First-principles data

Calculations on tetragonal Cu2InAlS4 (#121) with PBEsol yield a formation energy of -0.68 eV/atom.

Calculations on monoclinic Sr3In2As4 (#12) with HSE06 yield a formation energy of -0.94 eV/atom.

Calculations on tetragonal Mn5CdSb3 (#129) with r2SCAN yield a formation energy of -0.13 eV/atom.

With PBEsol, we obtain for rhombohedral CdZn3O4 (#166) a formation energy of -1.26 eV/atom.

With r2SCAN, we obtain for hexagonal ZrCo7 (#187) a formation energy of 0.08 eV/atom.

With r2SCAN+rVV10, we obtain for PtV2S6 (C2/m) a formation energy of -0.81 eV/atom.

Calculations on monoclinic MgHf2Zr2N5 (#8) with MACE-MPA-0 (machine-learned potential) yield a formation energy of -1.67 eV/atom.

Calculations on IrCo4Rh2 (R3m) with PBEsol yield a formation energy of 0.09 eV/atom.

Calculations on Ag6(AsF6)F6 (R-3) with r2SCAN yield a formation energy of -1.54 eV/atom.

Calculations on orthorhombic U2Rh3Si5 (#72) with r2SCAN yield a formation energy of -0.84 eV/atom.

Calculations on triclinic Rb4Na2PdGe2S8 (#2) with rev-vdW-DF2 yield a formation energy of -0.97 eV/atom.

With HSE06, we obtain for monoclinic SrCa2Cu9 (#12) (remark: doubtful: it includes the strain energy of another functional's geometry) a formation energy of -0.05 eV/atom.

Calculations on orthorhombic Ba2VO3F (#59) with r2SCAN+U yield a formation energy of -3.11 eV/atom.

Calculations on tetragonal Ni3Rh4 (#139) with r2SCAN yield a formation energy of 0.05 eV/atom.

Calculations on zircon-type YCrO4 with r2SCAN yield a formation energy of -2.83 eV/atom.

With r2SCAN, we obtain for a random substitutional alloy of Zr0.875Ce0.125O2 (#14) a formation energy of -3.71 eV/atom.

With r2SCAN+rVV10, we obtain for tetragonal Au5Ni (#123) a formation energy of 0.04 eV/atom.

With rVV10, we obtain for Sr3Y2O6 (I4/mmm) (remark: doubtful: it includes the strain energy of another functional's geometry) a formation energy of -3.19 eV/atom.

With r2SCAN, we obtain for rhombohedral Ce5Gd2O13 (#160) a formation energy of -3.68 eV/atom.

With PBEsol, we obtain for tetragonal Mg2AuSn (#123) a formation energy of -0.39 eV/atom.

With rMS-RPBEl, we obtain for orthorhombic Al3As2N (#36) (remark: doubtful: it includes the strain energy of another functional's geometry) a formation energy of -0.65 eV/atom.

With PBEsol, we obtain for tetragonal ScAg2Ga (#123) a formation energy of -0.22 eV/atom.

With r2SCAN, we obtain for tetragonal Li2UPuN4 (#119) a formation energy of -1.33 eV/atom.

With r2SCAN, we obtain for NiCu5Al2 (Pbam) a formation energy of -0.23 eV/atom.

With r2SCAN, we obtain for tetragonal Na4UMo4O16 (#88) a formation energy of -2.40 eV/atom.

Calculations on Pt5GaBi (P4/mmm) with r2SCAN yield a formation energy of -0.27 eV/atom.

With r2SCAN, we obtain for Cs3NbO8 (I-42m) a formation energy of -1.54 eV/atom.

With r2SCAN, we obtain for tP4-B2CO a formation energy of -0.94 eV/atom.

Calculations on cubic Zr3AlC (#221) with r2SCAN yield a formation energy of -0.63 eV/atom.

Calculations on monoclinic In3Ga5As7Sb (#6) with PET-OMat-S (machine-learned potential) yield a formation energy of -0.23 eV/atom.

With r2SCAN+rVV10, we obtain for tetragonal YNi2SiP (#107) a formation energy of -1.04 eV/atom.

With HSE06, we obtain for tetragonal CaGe2Ir2 (#139) a formation energy of -0.53 eV/atom.